CaY2Te2Se2 (P2/m), at 300 K | r2SCAN+rVV10 | median phonon mean free path for heat conduction: 27 nm | median phonon group velocity (heat-carrying modes): 1.8 km s⁻¹ | median heat-carrier lifetime: 16 ps
TaCl2F2 (No. 71) | r2SCAN+rVV10 | calculated lowest direct bandgap: 2.41 eV | bandgap calculated with spin–orbit coupling (SOC): 2.21 eV
Pb2CuO(PO4)(SO4) (No. 11), v_O defect, atomic position 2e: 0.11, 0.25, 0.58 | HSE06 hybrid DFT (remark: further charges may be stable) | (2+/+) level relative to the valence band maximum: 1.34 eV | (2+/+) level's depth below the conduction band minimum: 1.01 eV
AgBr2 (No. 129), (110) face | r2SCAN+rVV10 | surface energy σ: 0.15 J m⁻²
inverse spinel magnesium gallate (No. 74), Li_Mg defect | r2SCAN with HSE06 band edges (remark: further charges may be stable) | unpaired-electron count n_unp at a net charge of 0: 1 | unpaired-electron count n_unp at a net charge of -1: 0.00
CaAg2Te2 (P-3m1) | LDA (VWN) | directional harmonic mean hole mass ⟨1/m_h*⟩⁻¹: 0.195 m0
Ba2ZnGe2O7 (P-421m) | r2SCAN meta-GGA | Fröhlich α (electrons): 2.29 | electron-polaron binding energy E_b: 113 meV | conduction-band polaron mass: 0.62 m0 | Fröhlich electron-phonon coupling parameter for holes: 6.83 | average LO phonon energy: 48 meV
stannite-type Cu2HgSiTe4, Pt_Cu defect, 1 out of 8 | HSE06 hybrid DFT (remark: doubtful: it includes the strain energy of another functional's geometry) | substitution energy E_sub: 0.97 eV
film of cubic vanadium nitride (100) on tetragonal tantalum arsenide (103) | r2SCAN+rVV10 | work per unit area to separate the interface into two free surfaces: 1.07 J m⁻² | minimum interfacial distance: 2.19 Å | contact potential V_c: -1.10 eV
LiVSe2 (R3m), -0.75% biaxial strain in the (0001) plane | DFT (PBEsol) | calculated band-gap energy: 0.52 eV
Zr2V3Al (No. 166) | r2SCAN meta-GGA (remark: With all its spins parallel, the crystal lies 17 meV per spin above this order in r2SCAN, which is far less than in the model. So its spins don't follow the model, and none of these values can be relied on) | average vanadium spin moment with its induced spin polarisation included: 1.53 Bohr magnetons
MgHgSi2As4 (No. 82), T/K = 600 | r2SCAN meta-GGA | lattice thermal conductivity along the a axis: 1.7 W m⁻¹ K⁻¹ | lattice contribution to the b-axis thermal conductivity: 1.7 W m⁻¹ K⁻¹ | lattice thermal conductivity along the c axis: 1.5 W m⁻¹ K⁻¹